Computed values

CdSbP (space group C2) was studied in r²SCAN+rVV10, where its electron effective mass at 6° from the a axis equals 0.11 mₑ, its effective electron mass in the b direction equals 0.46 mₑ and its electron effective mass in a direction tilted 6 degrees from the perpendicular to the ab plane equals 0.79 mₑ.
K₂LiHoCl₆ (space group P2₁/c) was studied in r²SCAN+rVV10, where its effective electron mass in the b direction equals 4.9 mₑ, its electron effective mass in a direction tilted 15 degrees from the perpendicular to the ab plane equals 5.5 mₑ and its electron effective mass at 15° from the a axis equals 13 mₑ.
Within r²SCAN+rVV10, K₂UO₂I₄ (space group C2/m) is found to have an effective electron mass in the b direction of 9.6 mₑ and an effective mass of electrons at an angle of 25° to [101] of 49 mₑ.
Within r²SCAN+rVV10, Na₅Br₄Cl (space group Immm) is found to have an effective electron mass in the b direction of 0.34 mₑ, an electron m* (∥ c) of 0.34 mₑ and an electron effective mass m_e* along the a direction of 0.35 mₑ.
Within r²SCAN+rVV10, K2CuBr5 (space group I4mm) is found to have an in-plane (ab) electron effective mass of 0.60 mₑ and an electron m* (∥ c) of 20 mₑ.
Within r²SCAN+rVV10, C₂H₅NaO₆P₂Zn (space group P2₁/c) is found to have an effective electron mass at 5° to the c direction of 0.59 mₑ, an effective electron mass in the b direction of 0.77 mₑ and an electron effective mass m* along a direction tilted 5° from the reciprocal axis a* of 0.82 mₑ.
Within DFT-r2SCAN, Li₄MoO₅ (space group P1̄) is found to have an effective mass of electrons at an angle of 10° to [111] of 2.4 mₑ, an electron effective mass at 14° from the a axis of 3.9 mₑ and an effective mass of electrons at an angle of 18° to the crystallographic b axis of 6.2 mₑ.
Within DFT-r2SCAN, Li2HoIO6 (space group R-3) is found to have an in-plane (ab) electron effective mass of 1.2 mₑ and an electron m* (∥ c) of 0.74 mₑ.
NiCo5O12 (space group P-1) was studied in r²SCAN+U+rVV10, where its effective electron mass m*_e (∥ [110]) equals 2.3 mₑ and its effective electron mass m*_e (∥ [11̄0]) equals 3.8 mₑ.
Within DFT-r2SCAN, BiRuO₄ (space group Pc) is found to have an effective electron mass at 14° to the c direction of 1.3 mₑ, an effective electron mass in the b direction of 2.3 mₑ and an electron effective mass m* along a direction tilted 14° from the reciprocal axis a* of 4.4 mₑ.
K₃TiS₃ (space group C2/m) was studied in r²SCAN+rVV10, where its effective mass of electrons at an angle of 7° to [101] equals 0.92 mₑ, its effective electron mass in the b direction equals 1.5 mₑ and its effective electron mass m*_e (∥ [101̄]) equals 4.0 mₑ.
BPN₃H₉ (space group P2₁/c) was studied in r²SCAN+rVV10, where its effective electron mass in the b direction equals 0.56 mₑ, its electron effective mass at 12° from the a axis equals 0.61 mₑ and its electron effective mass in a direction tilted 12 degrees from the perpendicular to the ab plane equals 0.72 mₑ.
Within DFT-r2SCAN, K3Sc3TiS8 (space group R-3m) is found to have an in-plane (ab) electron effective mass of 1.4 mₑ and an electron m* (∥ c) of 4.4 mₑ.
KLiCa2Cl6 (space group R3) was studied in r²SCAN+rVV10, where its in-plane (ab) electron effective mass equals 0.46 mₑ and its electron m* (∥ c) equals 0.52 mₑ.
Gd₂Ti₂O₇ (space group Cmc2₁) was studied in DFT-r2SCAN, where its electron effective mass m_e* along the a direction equals 1.2 mₑ and its electron m* (∥ c) equals 38 mₑ.
Within r²SCAN+rVV10, C₂₁H₁₂OS₂ (space group P2/c) is found to have an effective electron mass in the b direction of 0.89 mₑ and an electron m* (∥ c) of 2.0 mₑ.